Calculated properties

tetragonal CaScPt2Ga [I-4m2] by r2SCAN → Ca 3d projected DOS at the Fermi level (states/eV per Ca atom) 0.34, Sc 3d projected DOS at the Fermi level (states/eV per Sc atom) 0.60, Pt 5d projected DOS at the Fermi level (states/eV per Pt atom) 0.18, Ga 4s projected DOS at the Fermi level (states/eV per Ga atom) 0.048, Ga 4p projected DOS at the Fermi level (states/eV per Ga atom) 0.54
tetragonal CoRuRh6 [P4/mmm] by r2SCAN → average Bader volume of Co 10.3 Å³, average Bader volume of Ru 13.3 Å³, average Bader volume of Rh 14.0 Å³
NpSe2S [P21/m] by HSE06 → computed bandgap 1.33 eV
tetragonal Ti4In5Al [P4/m] by r2SCAN → main component Vzz of the EFG tensor at Ti -2.57 ×10²¹ V/m², ηQ(Ti) 0.89, modulus of the titanium nuclear quadrupole coupling e²Qq/h 15.4 MHz, highest pure quadrupole resonance frequency of titanium 3.01 MHz, main component Vzz of the EFG tensor at Al -2.43 ×10²¹ V/m², ηQ(Al) 0.00
MgZr4Co2In4 [P2/m], no spin by r2SCAN → V/N 20.2 Å^3/atom
a-Ge0.23Si0.11Se0.4S0.26 by r2SCAN with HSE06's shift (remark: a learned potential made the glass) → refractive index (1550 nm) 2.248
orthorhombic ZnGa2SnN4 [Pmm2] by rMGGAC (remark: doubtful) → orientationally averaged effective hole mass (harmonic average) 0.839 m_e
orthorhombic BaSr2O3 [Immm], at 300 kelvin by r2SCAN → lattice thermal conductivity along the a axis within a single 100 nm grain 3.0 W/m-K, κL ∥ b (within one 100 nm grain) 2.2 W/m-K, intragrain lattice thermal conductivity along c for a grain size of 100 nm 2.0 W/m-K
tetragonal SrSnAs2 [I-42d] by r2SCAN+rVV10 → heat of formation -0.67 eV per atom
tetragonal Th2SnGeTe2(001) slab [P4/nmm] by r2SCAN → surface energy 0.30 J m⁻²
monoclinic Zn3TeS2 [Cc], Ni on the Zn site (Ni_Zn), site 4a: 0.04 0.4 0.03 by HSE06 → ε(0/−) − Ev 1.65 eV, Ec − ε(0/−) 0.93 eV
orthorhombic FeRu3Ga12 [Amm2], biaxially strained by +1.2% in the (001) plane by r2SCAN → V/N 17.3 Å^3/atom
SrCu2GeS4 [P3221], interstitial H, in the growth that favours it most by r2SCAN with HSE06 band edges → defect formation energy E^f for a mid-gap Fermi level 1.53 eV
Zr2SiAsTe2 [P-4m2] by r2SCAN+rVV10 → intraband plasma frequency 3.91 eV, root-mean-square Fermi velocity 7.77 ×10⁵ m/s, product of resistivity and mean free path 25.3 ×10⁻¹⁶ Ω m², minimum plasma energy ħω_p 1.23 eV, maximum plasma frequency 4.71 eV, ρλ product along the best axis 17.5 ×10⁻¹⁶ Ω m²
triclinic RbCrCl3 [P-1] by r2SCAN+U+rVV10 → hole effective mass at 10° from [01−1] 13 m_e
B-gadolinia by r2SCAN → specific heat capacity at room temperature 0.292 J g⁻¹ K⁻¹